First-principles data

Within r2SCAN+rVV10, C21H13ClO (space group P-1, #2) is found to have a convex hull distance ΔE_hull of 206 meV per atom, an atomisation energy per atom of 5.47 eV atom⁻¹ and a density ρ of 1.47 g/cm3.

Within r²SCAN, Sr2Ag2TeSeF2 (space group P4mm, #99) is found to have an average self-force constant of Ag of 38 N/m, an average self-force constant of Sr of 86 N/m, an average self-force constant of Te of 87 N/m, an average self-force constant of Se of 75 N/m and an average self-force constant of F of 66 N/m.